Simulation summary

Ga1 Re3 in Fm3̄m was studied in DFT (PBEsol) (remark: without LO-TO splitting), where its highest zone-center phonon frequency equals 203 cm-1.
Bi2 Pd1 Pt2 in R3̄m was studied in DFT (r2SCAN), where its mean Bader basin volume (Pd) equals 19.8 Å³, its mean Bader basin volume (Pt) equals 20.6 Å³ and its mean Bader basin volume (Bi) equals 22.9 Å³.
Within MS1, Co2 Nb3 Pt1 Si3 in P3m1 is found to have a net magnetic moment of 0.11 μB/atom.
Within DFT (r2SCAN), O1 S1 Y1 in Cmce is found to have a mean Bader basin volume (Y) of 13.1 Å³, a mean Bader basin volume (O) of 14.2 Å³ and a mean Bader basin volume (S) of 22.5 Å³.
Within DFT (r2SCAN), Na2Cr2PuS6 in C2/m is found to have a magnetisation of 0.51 T.
Within DFT (r2SCAN), the (212) surface of ScZnAl2 in P4/mmm is found to have a surface energy of 1.54 J/m2.
MgHgTe2 in R3m was studied in r2SCANh, where its electronic permittivity equals 7.78, its lowest optical vibration at Γ equals 29 cm⁻¹ and its highest vibration at Γ, with the longitudinal shift equals 270 cm⁻¹.
Cu2 La3 Si3 in Cmcm was studied in DFT (r2SCAN), where its resistivity times mean free path along worst axis equals 45.8 ×10⁻¹⁶ Ω m².
B1 Ba2 Pd6 Zn1 in R3̄m was studied in DFT (r2SCAN), where its absorption of a small sphere in water (400 to 700 nm) equals 18 μm²/μm³ and its absorption of a small sphere in water (700 to 1350 nm) equals 5.4 μm²/μm³.
Pt2 Rb1 Te3 in R3̄m was studied in r2SCAN+rVV10, where its computed band gap equals 0.66 eV.
Within HSE06 + SOC, CB electrons in ordered Mg₀.₂₅Cd₀.₇₅Te in Amm2 is found to have a Seebeck coefficient at 300 K (doping 1e+18 per cm³) of -228 μV/K, a Seebeck coefficient at 300 K (doping 1e+19 per cm³) of -79 μV/K and a Seebeck coefficient at 300 K (doping 1e+20 per cm³) of -22 μV/K.
Ag5 Cu2 La4 in P2/m was studied in DFT (r2SCAN), where its permittivity at 633 nm (ε1) equals -6.6 and its permittivity at 633 nm (ε2) equals 11.
YAgAuSi2 in I-4m2 was studied in DFT (r2SCAN), where its interband ε2 (0.5 eV) equals 4.3, its interband ε2 (0.75 eV) equals 42, its interband ε2 (1 eV) equals 33, its interband ε2 (1.25 eV) equals 25, its interband ε2 (1.5 eV) equals 22 and its interband ε2 (2 eV) equals 13.
Within WC, C3 Ge2 Sn2 in R3m (remark: doubtful: it includes the strain energy of another functional's geometry) is found to have a formation energy of 0.83 eV/atom.
Co1 Fe3 Pa2 in Cmcm was studied in DFT (r2SCAN), where its bulk modulus equals 132 GPa.
Within DFT (r2SCAN), Al1 F12 K2 Zn3 in R3̄m is found to have a states at the Fermi level of 0.10 per eV per atom.
Al1 Ga1 N3 Sc1 in P3m1 ((0001) biaxial strain, ε = -1.5%) was studied in DFT (r2SCAN), where its strain normal to the (0001) plane equals 0.517 %.
K2LaSmS4 in P2/m was studied in r2SCAN+rVV10 (remark: 4f levels left out), where its computed least direct gap equals 2.74 eV.
HfV2Mo3Si3 in Amm2 was studied in MACE-MPA-0 (machine-learned potential), where its shear modulus (Hill average) equals 93.02 GPa, its Young's modulus (Hill average) equals 242.9 GPa, its highest zone-centre vibration of the computed cell equals 442.9 cm⁻¹, its energy of mixing from HfMoSi and VMoSi in the P-62m structure equals 17.59 meV/atom, its Poisson's ratio (Hill average) equals 0.305 and its longitudinal speed of sound in a polycrystal equals 6.424 km/s.
Nb3N2 in P6322 was studied in DFT (r2SCAN), where its formation energy equals -1.11 eV/atom.
Within r2SCAN+U+rVV10, Br6 Cl2 Fe2 Tl1 in P3̄ is found to have a computed band gap of 0.40 eV.
Within DFT (r2SCAN), CaRhGa4 in Pmma is found to have a states at the Fermi level of 0.21 per eV per atom.
Ir1 Mg1 O6 Rh2 in R3 was studied in DFT (r2SCAN), where its field gradient Vzz (Mg) equals 0.66 ×10²¹ V/m², its field gradient's asymmetry (Mg) equals 0.00, its quadrupole coupling size (Mg) equals 3.17 MHz and its highest NQR line (Mg) equals 0.952 MHz.
Within DFT (r2SCAN), Co3 V2 Zn1 in P4/mmm is found to have a shear modulus of 97.3 GPa, a Young's modulus of 249 GPa, a Poisson ratio of 0.28, a density of 8.05 g/cm³, a hydrostatic bulk modulus of 190 GPa and a universal anisotropy index of 0.61.